{"formula": "CeHO", "sg": "R-3m", "xc": "r²SCAN", "conventional cell volume (hexagonal axes, Z = 6) [Å³]": 268.6, "volume per atom [Å³]": 14.92}
{"formula": "Na2Sn5Bi", "sg": "I4/mmm", "xc": "GGA-PBEsol", "conventional cell volume (16 atoms) [Å³]": 419.6, "volume per atom [Å³]": 26.22}
{"formula": "V2MoTe6", "sg": "P-6m2", "xc": "r2SCAN+rVV10", "conventional cell volume (9 atoms) [Å³]": 242.4}
{"formula": "Hf3TaC4", "sg": "I4/mmm", "xc": "PET-OMat-S (machine-learned potential)", "conventional cell volume (16 atoms) [Å³]": 194.4, "volume per atom [Å³]": 12.15}